* gallium aluminum oxide GaAl3O6 (Cm): DFT (r2SCAN) total magnetic moment 0.00 μB per formula unit